Within r2SCAN+rVV10, a Mo (111) contact to ML MoSe<sub>2</sub> is found to have a rigid work of separation of 1.68 J/m², an interlayer spacing at the contact of 2.07 Å, a work function Φ of the contact of 4.02 eV and a vacuum level shift on adding the 2D layer of 0.489 eV.
Al vacancy in In3AlO6 (R-3) (site 3a at 0 0 0) was studied in r2SCAN with HSE06 band edges (remark: further charges may be stable), where its unpaired electron number in the q = +2 state equals 1, its unpaired electron number in the q = +1 state equals 0.00, its unpaired electron number in the q = 0 state equals 1, its unpaired electron number in the q = -2 state equals 1 and its unpaired electron number in the q = -3 state equals 0.00.